Simulation summary

hexagonal SrPd₅(101̄0)/monoclinic La₂Si₂O₇(001)
functional: r2SCAN+rVV10
remark: this method failed a lab check: work of separation
ideal work of separation (W_sep): 1.29 J m⁻²

NiAl(110) on Ta-ended TaB2(0001) (aluminium diboride structure)
functional: r2SCAN+rVV10
separation work: 4.44 J m⁻²
work of adhesion (limited to the metal's work of cohesion): 4.00 J m⁻²
wetting angle θ: 0 °
interlayer distance at the interface: 2.11 angstrom